DFT results

With PBEsol+DMFT, we obtain for layered perovskite VSr2O4 an electronic heat capacity coefficient γ of 34.734 mJ/(mol K²).
Calculations on an amorphous solid of 50.4% CaO, 27.3% Al2O3, 9.2% BaO, 2.2% Y2O3, 4.8% B2O3, 6.2% MgO by moles with r2SCAN+rVV10 (remark: a learned potential made the glass) yield a vibrational entropy at 300 K of 2.19 k_B per atom and a zero-point energy of 77.2 meV/atom.